DFT results

Calculations on hexagonal Y2Co2Te [P6_3/mmc] with r2SCAN yield a sizes of spin moments (with spin-orbit coupling, Co) of 1.66 μB.
With r2SCAN+rVV10, we obtain for monoclinic Rb2Y2US6 [C2/m] a sizes of spin moments (with spin-orbit coupling, U) of 1.77 μB.
With r2SCAN, we obtain for cubic TiTa2W [Fm-3m] a sizes of spin moments (with spin-orbit coupling, Ti) of 0.70 μB.
With r2SCAN+rVV10, we obtain for orthorhombic Np(PO4)F2 [Pmmn] a sizes of spin moments (with spin-orbit coupling, Np) of 1.60 μB and a net spin moment (with spin-orbit coupling) of 1.88 μB per formula unit.